Q: What does r2SCAN give for orthorhombic AlRhRu (Cmcm) (using the RuCoAl cell parameters)?
A: The lowest Γ-point phonon frequency excluding acoustic modes (imaginary reported as negative) is -110.0 cm⁻¹.

Q: What does vdW-DF-cx give for monoclinic Al2GaMg2 (P2/m) (remark: doubtful: it includes the strain energy of another functional's geometry)?
A: The formation enthalpy is -0.03 eV/atom.

Q: What does r2SCAN give for rhombohedral Ag2Cr3NiSe8 (01-12) (R-3m) (top layer 2 Se, then 2 Cr and, on the other side, top layer Ag, then 2 Se)?
A: The surface energy averaged over both terminations is 0.56 J/m^2 and the mean direction-averaged surface stress (tensile positive) is 1.2 N/m.

Task: estimate the r2SCAN result for triclinic NaO5PTe (10-1) (P-1) (top layer Na, then O).
Answer: tensile surface stress τ averaged over in-plane directions -0.4 N/m

Q: What does r2SCAN+rVV10 give for monoclinic As3GaRb6 (P2_1/m)?
A: The computed Eg^dir is 0.78 eV.

Q: What does r2SCAN with HSE06 band edges give for Li on Sr's site in Sr2ZnSi2O7 (P-421m) (in the growth that favours it most) (remark: further charges may be stable)?
A: The formation energy with the Fermi level at midgap is 0.63 eV.

Q: What does PBEsol give for MgCd2PClI2 (Pm)?
A: The computed energy band gap is 1.47 eV.

Q: What does r2SCAN+rVV10 give for tetragonal AgGa2LiTe4 (I-4)?
A: The me* in the ab plane is 0.18 mₑ and the effective electron mass in the c direction is 0.20 mₑ.

Q: What does r2SCAN+rVV10 give for orthorhombic AuORb4 (Cmcm)?
A: The ε″ (interband, 0.5 eV) is 11, the ε″ (interband, 0.75 eV) is 5.9, the ε″ (interband, 1 eV) is 4.3, the ε″ (interband, 1.25 eV) is 4.2, the ε″ (interband, 1.5 eV) is 2.1 and the ε″ (interband, 2 eV) is 1.0.

Q: What does r2SCAN give for monoclinic GaRh6V3 (P2_1/m)?
A: The nearest-neighbour Rh–Ga distance is 2.49 Å and the nearest-neighbour V–Rh distance is 2.50 Å.

Task: estimate the r2SCAN+rVV10 result for monoclinic ordered Ba0.5Sr0.5As2 (Pm).
Answer: shear modulus of elasticity 21.8 GPa, tensile modulus 56.5 GPa, Poisson's ratio 0.30, density ρ 5.36 g/cm3, incompressibility K 45.3 GPa and universal anisotropy factor AU 1.7

Q: What does r2SCAN give for trigonal Ca2GeS4Sr (P3m1)?
A: The density ρ is 3.15 g/cm3, the decomposition energy (negative if stable) is 44 meV/atom and the E_coh is 4.61 eV/atom.

Q: What does r2SCAN+rVV10 with HSE06 band edges give for the point defect H_i in tetragonal AgIn5Se8 (P-42m) (growth conditions most conducive to defect formation)?
A: The formation energy with the Fermi level at midgap is 0.84 eV.

Task: estimate the r2SCAN result for FeCuC5N6O (I4mm) (-1.2% biaxial strain in the (001) plane).
Answer: volume per atom 19.2 Å³/atom

Task: estimate the r2SCAN result for wurtzite-derived N2SiZn (remark: no self-trapped carrier was found).
Answer: electron self-trapping energy 0.00 eV

Q: What does r2SCAN give for tetragonal La2PbS4 (100) (I-42d)?
A: The γ_surf is 0.49 J/m^2.

Q: What does r2SCAN give for NbPd7Sb2 (I4/mmm)?
A: The 11 component of the elastic stiffness tensor in Voigt notation is 177 GPa, the 12 component of the elastic stiffness tensor in Voigt notation is 147 GPa, the 13 component of the elastic stiffness tensor in Voigt notation is 130 GPa, the 33 component of the elastic stiffness tensor in Voigt notation is 191 GPa, the 44 component of the elastic stiffness tensor in Voigt notation is 63.8 GPa and the 66 component of the elastic stiffness tensor in Voigt notation is 74.1 GPa.

Q: What does r2SCAN give for LaAlV2O8 (P-3m1)?
A: The nearest-neighbour V–O distance is 1.66 Å, the nearest-neighbour Al–O distance is 1.88 Å and the nearest-neighbour La–O distance is 2.53 Å.

Task: estimate the HSE06 result for monoclinic MgN5PSnZn2 (P2_1).
Answer: computed energy band gap 3.01 eV

Task: estimate the r2SCAN+rVV10 result for monoclinic C12H6O3 (C2/c).
Answer: convex hull distance ΔE_hull 368 meV/atom, E_coh 5.57 eV/atom and density ρ 1.64 g/cm3

Q: What does r2SCAN give for tetragonal FePt2Rh3 (P4/mmm)?
A: The volume per atom is 14.1 Å³/atom.

Q: What does HSE06 give for CaPd3O6 (Cmmm)?
A: The computed Eg^dir is 1.26 eV, the density ρ is 6.62 g/cm3 and the decomposition energy (negative if stable) is 21 meV/atom.

Q: What does r2SCAN give for La4Y5 (I4/mmm)?
A: The shear modulus of elasticity is 20.6 GPa, the tensile modulus is 50.4 GPa, the Poisson's ratio is 0.22, the density ρ is 5.16 g/cm3, the incompressibility K is 30.2 GPa and the universal anisotropy factor AU is 1.4.

Task: estimate the r2SCAN result for orthorhombic Al6CuPd5 (Cmmm).
Answer: unscreened free-carrier plasma energy ħω_p 6.99 eV, minimum Drude plasma frequency over polarization directions 6.53 eV, first (lowest) plasmon energy 2.21 eV, width of the transparent window on the high-energy side of the plasmon 0.00 eV, plasmonic quality factor −ε1/ε2 at 633 nm 2.0 and fraction of incident sunlight absorbed by an opaque specimen 28 %

Task: estimate the phonons alone in r2SCAN, at 300 K result for tetragonal MgN3Zr2 (I4/mmm) (spin-orbit: if heavy).
Answer: r2SCAN electron-phonon resistivity at room temperature, SOC-corrected where applicable 19.65 μΩ·cm and r2SCAN electron mean free path at room temperature, including any spin-orbit correction 7.9 nm

Task: estimate the r2SCAN+U result for Ni2Mn3O8 (C2/m).
Answer: convex hull distance ΔE_hull 29 meV/atom and density ρ 5.26 g/cm3

Q: What does r2SCAN give for orthorhombic Ni6Ti5Zr (Cmmm)?
A: The formation enthalpy is -0.35 eV/atom.

Task: estimate the r2SCAN+rVV10 result for cubic PbSn3Te4 (Pm-3m).
Answer: density ρ 6.88 g/cm3, decomposition energy (negative if stable) 5 meV/atom and E_coh 3.27 eV/atom

Task: estimate the r2SCAN result for Ni on Si's site in amorphous SiO2 (mean over sites, Fermi level at the valence band's top, against fcc Ni and Si) (remark: the same calculation in HSE06 failed its lab check; a learned potential made the glass).
Answer: formation energy in charge state +1 8.99 eV, formation energy in charge state 0 8.93 eV, formation energy in charge state -1 10.79 eV and formation energy in charge state -2 15.56 eV

Task: estimate the r2SCAN result for ScNiPt4Ga2 (P4/mmm).
Answer: EFG tensor eigenvalue Vzz for Sc -2.19 ×10²¹ V/m², scandium electric field gradient (EFG) asymmetry parameter 0.00, magnitude of the Sc quadrupole coupling constant 11.7 MHz, Sc NQR frequency ν_NQR (highest line) 2.50 MHz, EFG tensor eigenvalue Vzz for Ni -3.33 ×10²¹ V/m² and nickel electric field gradient (EFG) asymmetry parameter 0.00

Task: estimate the PBEsol result for rhombohedral BaO6Se2Sr (R-3).
Answer: C13 38.72 GPa, C33 43.55 GPa, C44 22.44 GPa, Hill-averaged Poisson ratio 0.315, longitudinal sound velocity vl (polycrystalline) 4.133 km s⁻¹ and S-wave velocity of the polycrystalline material 2.148 km s⁻¹

Task: estimate the r2SCAN+rVV10 with HSE06 band edges result for CaF2(110) grown on CuGaS2(110).
Answer: hole barrier from CaF2 into CuGaS2 -4.82 eV and electron barrier from CuGaS2 into CaF2 2.49 eV